DFT results

Q: What does PET-MAD give for the (10-14) TbZrNi2Sb2 surface (#160)?
A: The adsorption energy of whole CH4 by a learned potential, which relaxed the structures is -0.38 eV and the energy of CH4's fragments side by side by a learned potential, which relaxed the structures is -1.19 eV.